Calculated properties

According to r2SCAN, Pa3Be2Si4 [#12] has a total DOS at the Fermi energy calculated with SOC of 0.86 per eV per atom. At the r2SCAN level, Au8Sn2Bi [C2/m] shows a total DOS at the Fermi energy calculated with SOC of 0.38 per eV per atom. According to r2SCAN, SrLaIrO6 [#163] has a total DOS at the Fermi energy calculated with SOC of 0.55 per eV per atom. At the r2SCAN+rVV10 level, chromium tritelluride [#2] shows a total DOS at the Fermi energy calculated with SOC of 0.23 per eV per atom.